Simulation summary

Calculations on the 155Gd Mössbauer spectrum of K2Na2Gd4Nb2O13 [C2/c] with DFT (r2SCAN) yield a site-averaged isomer shift δ_IS (rel. to SmPd3 source) of 0.55 mm/s.